DFT results

Q: What does r²SCAN give for tetragonal CuBaN [P42/mmc, tetragonal]?
A: The E_above_hull is 99 meV atom⁻¹, the cohesion energy is 3.96 eV atom⁻¹, the density of states at the Fermi energy is 0.15 per eV per atom, the bare linear specific-heat coefficient γb is 1.05 mJ/(mol K²) and the mass per unit volume is 6.10 g/cm3.

Q: What does r²SCAN give for hexagonal IrMg3 [P63cm, hexagonal]?
A: The E_above_hull is 0.0 meV atom⁻¹, the cohesion energy is 3.41 eV atom⁻¹, the density of states at the Fermi energy is 0.34 per eV per atom, the bare linear specific-heat coefficient γb is 3.24 mJ/(mol K²), the mass per unit volume is 6.02 g/cm3 and the formation enthalpy with spin-orbit coupling is -0.334 eV atom⁻¹.

Task: estimate the r2SCAN+rVV10 result for In12Bi3Sb [P4/mmm].
Answer: E_above_hull 82 meV atom⁻¹, cohesion energy 2.60 eV atom⁻¹, density of states at the Fermi energy 0.48 per eV per atom, bare linear specific-heat coefficient γb 17.9 mJ/(mol K²), mass per unit volume 8.04 g/cm3 and formation enthalpy with spin-orbit coupling 0.039 eV atom⁻¹

Q: What does r²SCAN give for Sc4Ga3 [R-3]?
A: The E_above_hull is 76 meV atom⁻¹, the cohesion energy is 4.10 eV atom⁻¹, the density of states at the Fermi energy is 0.72 per eV per atom, the bare linear specific-heat coefficient γb is 11.83 mJ/(mol K²) and the mass per unit volume is 4.74 g/cm3.

Q: What does r²SCAN give for hexagonal GaZn6Ag6 [P6/mmm, hexagonal]?
A: The E_above_hull is 57 meV atom⁻¹, the cohesion energy is 2.21 eV atom⁻¹, the density of states at the Fermi energy is 0.25 per eV per atom, the bare linear specific-heat coefficient γb is 7.5 mJ/(mol K²) and the mass per unit volume is 8.72 g/cm3.

Task: estimate the r²SCAN result for rhombohedral In2SrBa4 [R-3m, rhombohedral].
Answer: E_above_hull 44 meV atom⁻¹, cohesion energy 2.46 eV atom⁻¹, density of states at the Fermi energy 0.94 per eV per atom, bare linear specific-heat coefficient γb 15.47 mJ/(mol K²) and mass per unit volume 4.55 g/cm3

Q: What does r²SCAN give for monoclinic NbEu2CaO6 [P21/c, monoclinic]?
A: The E_above_hull is 0.0 meV atom⁻¹, the cohesion energy is 6.27 eV atom⁻¹, the density of states at the Fermi energy is 1.04 per eV per atom, the bare linear specific-heat coefficient γb is 24.5 mJ/(mol K²) and the mass per unit volume is 6.49 g/cm3.

Task: estimate the r2SCAN+rVV10 result for monoclinic Bi6La5Ba [C2/m, monoclinic].
Answer: E_above_hull 47 meV atom⁻¹, cohesion energy 4.45 eV atom⁻¹, density of states at the Fermi energy 0.44 per eV per atom, bare linear specific-heat coefficient γb 12.4 mJ/(mol K²), mass per unit volume 7.68 g/cm3 and formation enthalpy with spin-orbit coupling -1.243 eV atom⁻¹

Task: estimate the r²SCAN result for orthorhombic Fe6TaTi5 [Cmmm, orthorhombic].
Answer: E_above_hull 20 meV atom⁻¹, cohesion energy 5.14 eV atom⁻¹, density of states at the Fermi energy 0.50 per eV per atom, bare linear specific-heat coefficient γb 14.2 mJ/(mol K²), mass per unit volume 7.95 g/cm3 and formation enthalpy with spin-orbit coupling -0.191 eV atom⁻¹

Task: estimate the r²SCAN result for Pd6Cu5S [Immm].
Answer: E_above_hull 59 meV atom⁻¹, cohesion energy 4.04 eV atom⁻¹, density of states at the Fermi energy 0.35 per eV per atom, bare linear specific-heat coefficient γb 9.8 mJ/(mol K²) and mass per unit volume 10.18 g/cm3

Q: What does r²SCAN give for hexagonal ordered Ba0.4Ca0.6AlSi [P-6m2, hexagonal]?
A: The E_above_hull is 0.0 meV atom⁻¹, the cohesion energy is 3.90 eV atom⁻¹, the density of states at the Fermi energy is 0.39 per eV per atom, the bare linear specific-heat coefficient γb is 2.76 mJ/(mol K²) and the mass per unit volume is 3.05 g/cm3.

Task: estimate the r²SCAN result for Pd12ZnSb3 [P4/mmm].
Answer: E_above_hull 32 meV atom⁻¹, cohesion energy 4.03 eV atom⁻¹, density of states at the Fermi energy 0.28 per eV per atom, bare linear specific-heat coefficient γb 10.6 mJ/(mol K²), mass per unit volume 11.2 g/cm3 and formation enthalpy with spin-orbit coupling -0.377 eV atom⁻¹